First-principles data

According to DFT-r2SCAN, hexagonal Mn6GaGe (No. 187) has an average energy of a set of vacancies of 1.00 eV. At the DFT-PBEsol level, orthorhombic Y12Cu5In (No. 71) shows an average energy of a set of vacancies of 1.47 eV. At the r2SCAN+rVV10 level, orthorhombic ZrBi2 (No. 58) shows an average energy of a set of vacancies of 1.18 eV. At the DFT-r2SCAN level, PuAl3 (Pm-3m) shows an average energy of a set of vacancies of 1.57 eV. At the DFT-PBEsol level, cubic Ti6PdAu (No. 200) shows an average energy of a set of vacancies of 2.54 eV. According to DFT-r2SCAN, orthorhombic Zr2Si3 (No. 69) has an average energy of a set of vacancies of 1.68 eV. At the DFT-r2SCAN level, rhombohedral Ti4CoBe3 (No. 166) shows an average energy of a set of vacancies of 1.41 eV. At the DFT-r2SCAN level, orthorhombic TiNb2Co2NiSi3 (No. 62) shows an average energy of a set of vacancies of 2.65 eV. At the DFT-r2SCAN level, hexagonal Y6CoBi2 (No. 189) shows an average energy of a set of vacancies of 1.49 eV.